At the r2SCAN level, Sc6Co2Sn in Immm shows a saturation magnetization of 0.005 T and a spin polarization of the density of states at the Fermi level of -4 %.
At the r2SCAN level, CeUN2H in P4/nmm shows a saturation magnetization of 0.47 T and a spin polarization of the density of states at the Fermi level of 87 %.
At the r2SCAN+U level, TlBaCeBr6 in P-31c shows a saturation magnetization of 0.031 T.
At the r2SCAN+U+rVV10 level, TlAgCoBr4 in I-4 shows a saturation magnetization of 0.16 T.